Q: What does vdW-DF2 give for PdV in Pm-3m?
A: The cell volume V (2 atoms) is 32.60 Å³.

Task: estimate the MACE-MPA-0 (machine-learned potential) result for dolomite-type MgCdC2O6 in R-3.
Answer: cell volume V (hexagonal axes) 322.2 Å³ and number of formula units Z 3

Task: estimate the DFT-r2SCAN result for MoPt3 in Pmmn.
Answer: cell volume V 121.6 Å³, number of formula units Z 2 and volume per atom 15.20 Å³

Q: What does r2SCAN+rVV10 give for CrMnO2F2 in Cmmm?
A: The cell volume V is 125.6 Å³ and the number of formula units Z is 2.

Task: estimate the HISS result for Ti₄CuNi in P4/mmm.
Answer: cell volume V (Z = 1) 88.60 Å³ and volume per atom 14.77 Å³

Task: estimate the vdW-DF2 result for AlOCl (aluminum oxychloride) in Pmmn.
Answer: cell volume V 94.56 Å³ and number of atoms in the cell 6

Task: estimate the DFT-r2SCAN result for ScRhCu2 in F-43m.
Answer: cell volume V (16 atoms) 228.3 Å³

Task: estimate the r2SCAN+D3(BJ) result for Zr3Te2Se in C2/m.
Answer: cell volume V 569.9 Å³ and number of atoms in the cell 24

Task: estimate the r2SCAN+rVV10 result for CaAgP in P6̄2m.
Answer: cell volume V (9 atoms) 177.3 Å³ and volume per atom 19.70 Å³

Task: estimate the DFT-r2SCAN result for Pd₃GeSe in Pmc2₁.
Answer: cell volume V 182.3 Å³ and number of formula units Z 2

Q: What does EAM (force field) give for Pd4Au in Fmmm?
A: The cell volume V (Z = 4) is 303.4 Å³.

Q: What does PET-OMAD-S (machine-learned potential) give for SnGe₂ in C2/m?
A: The cell volume V (12 atoms) is 318.1 Å³.

Task: estimate the DFT-PBEsol result for MgZnSb₂O₇ in C2.
Answer: cell volume V 306.4 Å³ and number of formula units Z 2

Q: What does DFT-HSE06 give for FeSn4 in P4/mcc?
A: The cell volume V is 222.6 Å³, the number of atoms in the cell is 10 and the volume per atom is 22.26 Å³.

Q: What does PET-OMat-S (machine-learned potential) give for HfZr₂Ti₂N₅ in Immm?
A: The cell volume V is 222.6 Å³ and the number of formula units Z is 2.

Q: What does DFT-r2SCAN give for Ba₃Ti₂O₆(O₂) in P1?
A: The cell volume V is 190.5 Å³ and the number of atoms in the cell is 13.

Task: estimate the r2SCAN+rVV10 result for HgHf₃Te₂ in P4/mmm.
Answer: cell volume V (Z = 1) 155.0 Å³

Q: What does MS1 give for B8 aluminum arsenide?
A: The cell volume V is 72.56 Å³ and the number of formula units Z is 2.

Q: What does TM give for Si₃N in P6₃22?
A: The cell volume V is 94.87 Å³ and the number of atoms in the cell is 8.

Q: What does DFT-PBEsol give for SnPb₃Te₄ in R3m?
A: The cell volume V (hexagonal axes) is 788.3 Å³ and the number of formula units Z is 3.

Task: estimate the Stillinger-Weber (force field) result for Cd3Zn2STe4 in Imm2.
Answer: cell volume V 595.3 Å³ and number of formula units Z 2

Q: What does DFT-r2SCAN give for Dy₅Zn₃ in I4/mcm?
A: The cell volume V is 806.4 Å³ and the number of formula units Z is 4.

Task: estimate the r2SCAN+rVV10 result for Ca₂ZnTe in Fm3̄m.
Answer: cell volume V 428.5 Å³ and number of formula units Z 4

Q: What does DFT-r2SCAN give for ScIr₅P in P4/mmm?
A: The cell volume V (Z = 1) is 103.5 Å³.

Q: What does DFT-r2SCAN give for HfAgSn₂ in P4/mmm?
A: The cell volume V (Z = 1) is 84.88 Å³ and the volume per atom is 21.22 Å³.

Task: estimate the r2SCAN+rVV10 result for Cs₂Zn₃SnP₄ in Cm.
Answer: cell volume V (Z = 2) 498.4 Å³ and volume per atom 24.92 Å³

Q: What does HSE06+D3 give for WMo₃S₈ in P6₃/mmc?
A: The cell volume V is 403.2 Å³ and the number of formula units Z is 2.

Q: What does DFT-PBEsol give for CdSc2S4 in P-42m?
A: The cell volume V (Z = 1) is 178.1 Å³.

Q: What does DFT-r2SCAN give for Ba₄PtPd in C2/m?
A: The cell volume V (12 atoms) is 556.7 Å³.

Task: estimate the DFT-r2SCAN result for Ba₂Sr₃O₅ in R3̄m.
Answer: cell volume V (hexagonal axes) 553.5 Å³ and number of formula units Z 3

Q: What does DFT-PBE give for Ca3In2 in P4/mbm?
A: The cell volume V is 320.7 Å³ and the number of atoms in the cell is 10.

Task: estimate the DFT-HSE06 result for BaHfS₃ (barium hafnium sulfide) in R3̄c.
Answer: cell volume V (hexagonal axes) 739.0 Å³ and number of atoms in the cell 30